| Compound | Symmetry | Method | Result |
|---|---|---|---|
| Li4Ta3NbO12 | R3 | r2SCAN | cell volume V (hexagonal axes) 631.2 Å³; number of formula units Z 3 |
| AgPt3O6 | Cmmm | r2SCAN | cell volume V 233.8 Å³; number of formula units Z 2 |
| Au4Zn3 | I4/mmm | r2SCAN | cell volume V (14 atoms) 227.7 Å³ |
| Pd<sub>3</sub>Au<sub>3</sub>Sn<sub>2</sub> | R-3m, No. 166 | MACE-MPA-0 (machine-learned potential) | cell volume V (hexagonal axes) 440.6 Å³; number of atoms in the cell 24 |
| Hf2Ti2Nb7Co | P4/mmm | r2SCAN | cell volume V 213.7 Å³; number of formula units Z 1 |
| KCuTe | P63/mmc | r²SCAN+rVV10 | cell volume V 168.1 Å³; number of atoms in the cell 6; volume per atom 28.01 Å³ |
| ordered Hf<sub>0.25</sub>Ti<sub>0.75</sub>Si | Pm, No. 6 | PET-OMAD-S (machine-learned potential) | cell volume V 120.8 Å³; number of atoms in the cell 8 |
| AuTl2Sn3 | P-3m1 | r2SCAN | cell volume V 169.3 Å³; number of atoms in the cell 6 |
| CuAl<sub>3</sub> | C2/m, No. 12 | LDA | cell volume V 114.0 Å³; number of atoms in the cell 8; volume per atom 14.25 Å³ |
| InGa3P4 | Pm-3m | PBEsol | cell volume V 140.3 Å³; number of formula units Z 1 |
| Pb<sub>2</sub>BrI<sub>3</sub> | P3m1, No. 156 | BLYP+D3 | cell volume V 257.0 Å³; number of formula units Z 1 |
| LaAu<sub>3</sub>Al<sub>4</sub> | P4/mmm, No. 123 | r2SCAN | cell volume V 158.8 Å³; number of atoms in the cell 8 |